At the r²SCAN+rVV10 level, TaTe2 (No. 194) shows a volume of the conventional unit cell (Z = 4) of 327.8 Å³.
At the PET-OMat-S (machine-learned potential) level, PtCoSi4 (No. 123) shows a conventional cell volume (Z = 1) of 86.48 Å³.
According to r²SCAN+rVV10, Hf2Cl7 (No. 5) has a unit cell volume (36 atoms) of 1066 Å³.
At the r2SCAN meta-GGA level, Ti2CCl2 MXene shows a volume of the unit cell of 80.20 Å³ and a number of formula units Z of 1.
At the r²SCAN+rVV10 level, Tl9LaTe6 (I4/m) shows a unit cell volume of 1059 Å³, a number of atoms in the cell of 32 and a volume per atom of 33.08 Å³.
According to rVV10, Hf2N2AtBr (No. 15) has a conventional cell volume (Z = 4) of 576.1 Å³ and a volume per atom of 24.00 Å³.
According to r2SCAN meta-GGA, InHf4N2 (No. 63) has a volume of the unit cell (Z = 4) of 443.8 Å³.
According to r2SCAN meta-GGA, Pu2SrO6 (No. 151) has a volume of the unit cell of 356.1 Å³ and a number of formula units Z of 3.
At the HISS+SOC level, CrTi3C2N2 (P3m1) shows a cell volume V of 75.82 Å³, a number of atoms in the cell of 8 and a volume per atom of 9.478 Å³.
At the DFT-LDA level, Mg2SbSe2 (No. 194) shows a volume of the unit cell of 239.8 Å³ and a number of atoms in the cell of 10.
At the SevenNet-l3i5+D3(BJ) (machine-learned potential) level, MgInGaO4 (R3m) shows a unit-cell volume (hexagonal axes, 21 atoms) of 248.5 Å³.
At the vdW-DF2 level, LaCuOS (P4/nmm) shows a volume of the conventional unit cell (8 atoms) of 149.0 Å³.
According to r2SCAN meta-GGA, Mo6CsTe7 (No. 148) has a unit-cell volume (hexagonal axes, Z = 6) of 2431 Å³ and a volume per atom of 28.94 Å³.
At the DFT (PBEsol) level, PbTaSe2 (No. 187) shows a conventional cell volume of 95.25 Å³, a number of atoms in the cell of 4 and a volume per atom of 23.81 Å³.
According to r2SCAN meta-GGA, Ge3As2P (No. 12) has a volume of the conventional unit cell of 579.6 Å³ and a number of formula units Z of 4.
According to DFT (PBEsol), Al4Cu3Ru (No. 65) has a unit cell volume (Z = 2) of 207.3 Å³ and a volume per atom of 12.96 Å³.
According to DFT-LDA, Te (No. 148) (remark: doubtful: it relaxed to a cell whose proportions differ from the given one's by over 8%) has a unit cell volume (hexagonal axes, 18 atoms) of 578.6 Å³.
According to r2SCAN meta-GGA, Al9Mn3Nb (No. 194) has a unit-cell volume (26 atoms) of 397.0 Å³.
According to r²SCAN+rVV10, RbInSe2 (I-42d) has a unit-cell volume of 528.0 Å³ and a number of formula units Z of 4.
According to rev-vdW-DF2, wurtzite BP (P63mc) has a cell volume of 47.02 Å³ and a number of formula units Z of 2.
According to r2SCAN meta-GGA, Y3CoAl3Si2 (P-62m) has a unit cell volume (Z = 1) of 169.0 Å³ and a volume per atom of 18.78 Å³.
According to r²SCAN+rVV10, Sn2BiSe2I3 (No. 36) has a conventional cell volume (32 atoms) of 1077 Å³.
At the r2SCAN meta-GGA level, ordered CaSn2Se0.5S2.5 (No. 65) shows a unit cell volume (24 atoms) of 592.9 Å³ and a volume per atom of 24.70 Å³.
At the rVV10 level, ordered ZrSSe0.5Te0.5 (No. 156) shows a unit cell volume (6 atoms) of 154.2 Å³.